Simulation summary

Sr2PuBr6 (space group C2/m) / r²SCAN+rVV10 / magnetisation 0.22 T
MnPt3 (space group P6_3/mmc) / DFT-r2SCAN / magnetisation 0.93 T / spin polarisation at Fermi level 20 % [experiment: MnPt3 (AuCu3 type, Pm-3m): saturation magnetisation 0.8 T (80 K)]